compound & symmetry & theory & result \\
\hline
HfRh10Ge5 & #6 & PBEsol & volume of the unit cell 225.6 Å³; number of formula units Z 1 \\
Al2Cu5Ni & #166 & EAM (force field) & unit cell volume (hexagonal axes, Z = 3) 314.3 Å³ \\